Calculated properties

r²SCAN with HSE06 band edges run on chalcopyrite ZnSiAs2 (I-42d), P on Si's site finished: zero-phonon line energy E_ZPL for capture of a hole by the defect with charge 0 = 1.22 eV, Franck–Condon relaxation energy on hole trapping by the 0 charge state = 0.18 eV, mean phonon energy E_ph for capture of a hole by the 0 charge state = 28 meV, lower limit on the Huang–Rhys factor for hole capture by a center of charge 0 = 6.6, crossing-point barrier for nonradiative multiphonon hole capture by the center in charge state 0 = 1.49 eV, PL band maximum ħω_max for radiative capture of a VBM hole in charge state 0 = 1.04 eV
r²SCAN with HSE06 band edges run on ordered Hf0.5Ti0.5O2 (P2/c), Cr incorporated on the Hf sublattice (remark: further charges may be stable) finished: zero-phonon line for electron capture in charge state 0 = 3.02 eV, relaxation energy for electron capture in charge state 0 = 1.05 eV, mean phonon energy ħω for electron capture at q = 0 = 73 meV, lower bound to the Huang-Rhys S factor for electron capture at a centre in charge state 0 = 14.3, classical ΔE_b for nonradiative electron capture at charge 0 = 0.93 eV, PL peak position for radiative electron capture by the 0 charge state = 1.97 eV
r²SCAN with HSE06 band edges run on potassium disilicate (Cc), O vacancy defect, Wyckoff site 4a, x = 0.4, y = 0.08, z = 0.22 (remark: further charges may be stable) finished: zero-phonon line energy E_ZPL for capture of a hole by the defect with charge +1 = 3.34 eV
HSE run on Zn2SnO4 (P4122), Zn on Sn's site finished: zero-phonon line for electron capture in charge state -1 = 1.83 eV, relaxation energy for electron capture in charge state -1 = 0.71 eV, mean phonon energy ħω for electron capture at q = -1 = 55 meV, lower bound to the Huang-Rhys S factor for electron capture at a centre in charge state -1 = 13.0, classical ΔE_b for nonradiative electron capture at charge -1 = 0.44 eV, PL peak position for radiative electron capture by the -1 charge state = 1.12 eV
r²SCAN+rVV10 with HSE06 band edges run on Sc2GeSe4 (Fd-3m), As incorporated on the Ge sublattice (remark: further charges may be stable) finished: zero-phonon line for electron capture in charge state +1 = 0.91 eV, relaxation energy for electron capture in charge state +1 = 0.22 eV, mean phonon energy ħω for electron capture at q = +1 = 18 meV, lower bound to the Huang-Rhys S factor for electron capture at a centre in charge state +1 = 12.4, classical ΔE_b for nonradiative electron capture at charge +1 = 0.55 eV, PL peak position for radiative electron capture by the +1 charge state = 0.69 eV
r²SCAN+rVV10 with HSE06 band edges run on γ-indium monoselenide, F incorporated on the Se sublattice, Wyckoff site 3a, x = 0, y = 0, z = 0.28 (remark: further charges may be stable) finished: zero-phonon line energy E_ZPL for capture of a hole by the defect with charge -1 = 0.78 eV, Franck–Condon relaxation energy on hole trapping by the -1 charge state = 0.29 eV, mean phonon energy E_ph for capture of a hole by the -1 charge state = 15 meV, crossing-point barrier for nonradiative multiphonon hole capture by the center in charge state -1 = 0.20 eV, PL band maximum ħω_max for radiative capture of a VBM hole in charge state -1 = 0.49 eV, photoluminescence linewidth at room temperature for recombination of a valence-band hole with the defect in charge state -1 = 0.29 eV
r²SCAN+rVV10 with HSE06 band edges run on Sr3Si2As4 (C2/c), Sr vacancy defect, 4e site (0, 0.06, 0.25) (remark: further charges may be stable) finished: zero-phonon line for electron capture in charge state +1 = 1.33 eV, relaxation energy for electron capture in charge state +1 = 0.14 eV, PL peak position for radiative electron capture by the +1 charge state = 1.19 eV, FWHM at room temperature of the luminescence from electron capture by a centre of charge +1 = 0.20 eV
r²SCAN with HSE06 band edges run on Zr3O3N2 (Cmcm), Al incorporated on the Zr sublattice, Wyckoff position 4c at (0, 0.19, 0.25) (remark: further charges may be stable) finished: zero-phonon line for electron capture in charge state 0 = 3.42 eV, relaxation energy for electron capture in charge state 0 = 0.83 eV, mean phonon energy ħω for electron capture at q = 0 = 64 meV, lower bound to the Huang-Rhys S factor for electron capture at a centre in charge state 0 = 12.9, classical ΔE_b for nonradiative electron capture at charge 0 = 2.02 eV, PL peak position for radiative electron capture by the 0 charge state = 2.59 eV
r²SCAN with HSE06 band edges run on NiBaO2 (Cmcm), Cl incorporated on the O sublattice finished: zero-phonon line for electron capture in charge state +1 = 1.39 eV, relaxation energy for electron capture in charge state +1 = 0.79 eV, mean phonon energy ħω for electron capture at q = +1 = 51 meV, lower bound to the Huang-Rhys S factor for electron capture at a centre in charge state +1 = 15.5, classical ΔE_b for nonradiative electron capture at charge +1 = 0.12 eV, PL peak position for radiative electron capture by the +1 charge state = 0.60 eV
r²SCAN with HSE06 band edges run on brannerite-type zinc metavanadate, Ho incorporated on the Zn sublattice (remark: further charges may be stable) finished: zero-phonon line energy E_ZPL for capture of a hole by the defect with charge 0 = 2.77 eV, Franck–Condon relaxation energy on hole trapping by the 0 charge state = 0.52 eV, mean phonon energy E_ph for capture of a hole by the 0 charge state = 85 meV, crossing-point barrier for nonradiative multiphonon hole capture by the center in charge state 0 = 2.46 eV, PL band maximum ħω_max for radiative capture of a VBM hole in charge state 0 = 2.26 eV, photoluminescence linewidth at room temperature for recombination of a valence-band hole with the defect in charge state 0 = 0.51 eV
r²SCAN with HSE06 band edges run on HfCa6O8 (Fm-3m), antisite Ca on the Hf sublattice (remark: further charges may be stable) finished: zero-phonon line for electron capture in charge state -1 = 3.88 eV, relaxation energy for electron capture in charge state -1 = 0.89 eV, mean phonon energy ħω for electron capture at q = -1 = 51 meV, lower bound to the Huang-Rhys S factor for electron capture at a centre in charge state -1 = 17.4, classical ΔE_b for nonradiative electron capture at charge -1 = 2.51 eV, PL peak position for radiative electron capture by the -1 charge state = 2.99 eV
r²SCAN with HSE06 band edges run on Ge2SiO6 (C2/c), Al incorporated on the Si sublattice (remark: further charges may be stable) finished: zero-phonon line for electron capture in charge state 0 = 3.53 eV, relaxation energy for electron capture in charge state 0 = 1.45 eV, mean phonon energy ħω for electron capture at q = 0 = 68 meV, lower bound to the Huang-Rhys S factor for electron capture at a centre in charge state 0 = 21.2, classical ΔE_b for nonradiative electron capture at charge 0 = 0.75 eV, PL peak position for radiative electron capture by the 0 charge state = 2.08 eV
r²SCAN with HSE06 band edges run on defect zinc-blende Si3P4, P vacancy defect finished: zero-phonon line for electron capture in charge state +1 = 0.60 eV, relaxation energy for electron capture in charge state +1 = 0.22 eV, mean phonon energy ħω for electron capture at q = +1 = 27 meV, lower bound to the Huang-Rhys S factor for electron capture at a centre in charge state +1 = 8.1, classical ΔE_b for nonradiative electron capture at charge +1 = 0.17 eV, PL peak position for radiative electron capture by the +1 charge state = 0.39 eV
r²SCAN with HSE06 band edges run on Zr3SiO8 (I-42m), interstitial Si (remark: further charges may be stable) finished: zero-phonon line energy E_ZPL for capture of a hole by the defect with charge 0 = 4.21 eV, Franck–Condon relaxation energy on hole trapping by the 0 charge state = 1.74 eV, PL band maximum ħω_max for radiative capture of a VBM hole in charge state 0 = 2.47 eV, photoluminescence linewidth at room temperature for recombination of a valence-band hole with the defect in charge state 0 = 0.81 eV
r²SCAN with HSE06 band edges run on MoLa6O12 (R-3), antisite Mo on the La sublattice (remark: further charges may be stable) finished: zero-phonon line energy E_ZPL for capture of a hole by the defect with charge +2 = 2.84 eV, Franck–Condon relaxation energy on hole trapping by the +2 charge state = 0.87 eV, mean phonon energy E_ph for capture of a hole by the +2 charge state = 72 meV, lower limit on the Huang–Rhys factor for hole capture by a center of charge +2 = 12.1, crossing-point barrier for nonradiative multiphonon hole capture by the center in charge state +2 = 1.12 eV, PL band maximum ħω_max for radiative capture of a VBM hole in charge state +2 = 1.98 eV
DD-RSH-CAM run on tungstenite (tungsten disulfide) (P6_3/mmc), interstitial N finished: zero-phonon line energy E_ZPL for capture of a hole by the defect with charge -1 = 0.82 eV, Franck–Condon relaxation energy on hole trapping by the -1 charge state = 0.09 eV, mean phonon energy E_ph for capture of a hole by the -1 charge state = 41 meV, lower limit on the Huang–Rhys factor for hole capture by a center of charge -1 = 2.2, crossing-point barrier for nonradiative multiphonon hole capture by the center in charge state -1 = 1.49 eV, PL band maximum ħω_max for radiative capture of a VBM hole in charge state -1 = 0.73 eV
r²SCAN with HSE06 band edges run on Zn2MgSe3 (Cc), antisite Se on the Zn sublattice, Wyckoff site 4a, x = 0.0, y = 0.42, z = 0.0 finished: zero-phonon line energy E_ZPL for capture of a hole by the defect with charge -1 = 1.89 eV, Franck–Condon relaxation energy on hole trapping by the -1 charge state = 0.83 eV, mean phonon energy E_ph for capture of a hole by the -1 charge state = 15 meV, lower limit on the Huang–Rhys factor for hole capture by a center of charge -1 = 56.1, crossing-point barrier for nonradiative multiphonon hole capture by the center in charge state -1 = 0.34 eV, PL band maximum ħω_max for radiative capture of a VBM hole in charge state -1 = 1.06 eV
r²SCAN with HSE06 band edges run on In6PtGe2O9 (Fm-3m), Eu incorporated on the In sublattice finished: zero-phonon line energy E_ZPL for capture of a hole by the defect with charge 0 = 1.66 eV, Franck–Condon relaxation energy on hole trapping by the 0 charge state = 0.41 eV, mean phonon energy E_ph for capture of a hole by the 0 charge state = 53 meV, PL band maximum ħω_max for radiative capture of a VBM hole in charge state 0 = 1.25 eV
r²SCAN with HSE06 band edges run on GaLaSr2O5 (Fmmm), Li incorporated on the Sr sublattice, 8g site at (0.17, 0, 0) finished: zero-phonon line for electron capture in charge state 0 = 4.12 eV, relaxation energy for electron capture in charge state 0 = 1.14 eV, mean phonon energy ħω for electron capture at q = 0 = 41 meV, lower bound to the Huang-Rhys S factor for electron capture at a centre in charge state 0 = 27.9, classical ΔE_b for nonradiative electron capture at charge 0 = 1.94 eV, PL peak position for radiative electron capture by the 0 charge state = 2.98 eV
r²SCAN with HSE06 band edges run on GaAl4P5 (Imm2), P vacancy, site 2b at 0 0.5 0.75 (remark: further charges may be stable) finished: zero-phonon line energy E_ZPL for capture of a hole by the defect with charge -1 = 1.61 eV, Franck–Condon relaxation energy on hole trapping by the -1 charge state = 0.46 eV, mean phonon energy E_ph for capture of a hole by the -1 charge state = 23 meV, lower limit on the Huang–Rhys factor for hole capture by a center of charge -1 = 20.5, crossing-point barrier for nonradiative multiphonon hole capture by the center in charge state -1 = 0.71 eV, PL band maximum ħω_max for radiative capture of a VBM hole in charge state -1 = 1.15 eV
r²SCAN+rVV10 with HSE06 band edges run on rubidium disulfide (P-62m), P incorporated on the S sublattice, 4h (1/3, 2/3, z) site with z = 0.18 finished: zero-phonon line energy E_ZPL for capture of a hole by the defect with charge -1 = 1.81 eV, Franck–Condon relaxation energy on hole trapping by the -1 charge state = 0.59 eV, mean phonon energy E_ph for capture of a hole by the -1 charge state = 39 meV, lower limit on the Huang–Rhys factor for hole capture by a center of charge -1 = 15.2, crossing-point barrier for nonradiative multiphonon hole capture by the center in charge state -1 = 0.63 eV, PL band maximum ħω_max for radiative capture of a VBM hole in charge state -1 = 1.22 eV
r²SCAN with HSE06 band edges run on scheelite-type lutetium orthovanadate, Mo incorporated on the vanadium sublattice (remark: further charges may be stable) finished: zero-phonon line energy E_ZPL for capture of a hole by the defect with charge 0 = 3.27 eV, Franck–Condon relaxation energy on hole trapping by the 0 charge state = 0.80 eV, mean phonon energy E_ph for capture of a hole by the 0 charge state = 87 meV, lower limit on the Huang–Rhys factor for hole capture by a center of charge 0 = 9.1, crossing-point barrier for nonradiative multiphonon hole capture by the center in charge state 0 = 1.92 eV, PL band maximum ħω_max for radiative capture of a VBM hole in charge state 0 = 2.48 eV
r²SCAN with HSE06 band edges run on GaBiTeO6 (P312), Eu incorporated on the Bi sublattice (remark: further charges may be stable; Its formation energy is below zero at every Fermi level, so either the crystal takes up this defect in bulk, or a competing phase that would limit it isn't listed) finished: zero-phonon line energy E_ZPL for capture of a hole by the defect with charge -1 = 2.37 eV, Franck–Condon relaxation energy on hole trapping by the -1 charge state = 0.43 eV, mean phonon energy E_ph for capture of a hole by the -1 charge state = 68 meV, lower limit on the Huang–Rhys factor for hole capture by a center of charge -1 = 6.4, crossing-point barrier for nonradiative multiphonon hole capture by the center in charge state -1 = 2.16 eV, PL band maximum ħω_max for radiative capture of a VBM hole in charge state -1 = 1.94 eV
r²SCAN with HSE06 band edges run on ScAu3O6 (P-1), F incorporated on the O sublattice, atomic position 2i: 0.24, 0.69, 0.15 (remark: further charges may be stable) finished: zero-phonon line energy E_ZPL for capture of a hole by the defect with charge 0 = 1.36 eV, Franck–Condon relaxation energy on hole trapping by the 0 charge state = 0.42 eV, mean phonon energy E_ph for capture of a hole by the 0 charge state = 52 meV, PL band maximum ħω_max for radiative capture of a VBM hole in charge state 0 = 0.94 eV
DD-RSH-CAM run on fluorite ceria, interstitial Al finished: zero-phonon line energy E_ZPL for capture of a hole by the defect with charge +2 = 3.25 eV, Franck–Condon relaxation energy on hole trapping by the +2 charge state = 1.08 eV, mean phonon energy E_ph for capture of a hole by the +2 charge state = 65 meV, lower limit on the Huang–Rhys factor for hole capture by a center of charge +2 = 16.7, crossing-point barrier for nonradiative multiphonon hole capture by the center in charge state +2 = 1.09 eV, PL band maximum ħω_max for radiative capture of a VBM hole in charge state +2 = 2.17 eV
r²SCAN with HSE06 band edges run on ZnInGaO4 (Cmcm), N on O's site, site 8g at 0.24 0.51 0.25 finished: zero-phonon line energy E_ZPL for capture of a hole by the defect with charge -1 = 1.37 eV, Franck–Condon relaxation energy on hole trapping by the -1 charge state = 0.57 eV, mean phonon energy E_ph for capture of a hole by the -1 charge state = 34 meV, lower limit on the Huang–Rhys factor for hole capture by a center of charge -1 = 16.7, crossing-point barrier for nonradiative multiphonon hole capture by the center in charge state -1 = 0.29 eV, PL band maximum ħω_max for radiative capture of a VBM hole in charge state -1 = 0.81 eV
r²SCAN+rVV10 with HSE06 band edges run on bismuthinite (bismuth sulfide), antisite S on the Bi sublattice, Wyckoff position 4c at (0.01, 0.25, 0.17) finished: zero-phonon line energy E_ZPL for capture of a hole by the defect with charge 0 = 1.17 eV, Franck–Condon relaxation energy on hole trapping by the 0 charge state = 0.78 eV, mean phonon energy E_ph for capture of a hole by the 0 charge state = 11 meV, lower limit on the Huang–Rhys factor for hole capture by a center of charge 0 = 70.3, crossing-point barrier for nonradiative multiphonon hole capture by the center in charge state 0 = 0.05 eV
r²SCAN with HSE06 band edges run on ZnGa2Se4 (P-42m), Zn vacancy finished: zero-phonon line for electron capture in charge state -1 = 0.74 eV, relaxation energy for electron capture in charge state -1 = 0.51 eV, mean phonon energy ħω for electron capture at q = -1 = 21 meV, lower bound to the Huang-Rhys S factor for electron capture at a centre in charge state -1 = 24.1, classical ΔE_b for nonradiative electron capture at charge -1 = 0.03 eV
r²SCAN+rVV10 with HSE06 band edges run on t-barium tetrafluorostannate, In incorporated on the Sn sublattice finished: zero-phonon line for electron capture in charge state 0 = 2.43 eV, relaxation energy for electron capture in charge state 0 = 1.29 eV, mean phonon energy ħω for electron capture at q = 0 = 39 meV, lower bound to the Huang-Rhys S factor for electron capture at a centre in charge state 0 = 32.7, classical ΔE_b for nonradiative electron capture at charge 0 = 0.25 eV, PL peak position for radiative electron capture by the 0 charge state = 1.13 eV
r²SCAN with HSE06 band edges run on CuYSe2 (C2/m), Zr incorporated on the Y sublattice finished: zero-phonon line energy E_ZPL for capture of a hole by the defect with charge 0 = 1.28 eV, Franck–Condon relaxation energy on hole trapping by the 0 charge state = 0.16 eV, PL band maximum ħω_max for radiative capture of a VBM hole in charge state 0 = 1.12 eV, photoluminescence linewidth at room temperature for recombination of a valence-band hole with the defect in charge state 0 = 0.21 eV
r²SCAN with HSE06 band edges run on ErPO4 (I41/amd), Mn on Er's site finished: zero-phonon line for electron capture in charge state 0 = 6.15 eV, relaxation energy for electron capture in charge state 0 = 1.60 eV, mean phonon energy ħω for electron capture at q = 0 = 70 meV, lower bound to the Huang-Rhys S factor for electron capture at a centre in charge state 0 = 23.0, classical ΔE_b for nonradiative electron capture at charge 0 = 3.24 eV, PL peak position for radiative electron capture by the 0 charge state = 4.55 eV
r²SCAN+rVV10 with HSE06 band edges run on 1T-hafnium disulfide (P-3m1), Hf vacancy defect finished: zero-phonon line energy E_ZPL for capture of a hole by the defect with charge -4 = 1.03 eV, photoluminescence linewidth at room temperature for recombination of a valence-band hole with the defect in charge state -4 = 0.28 eV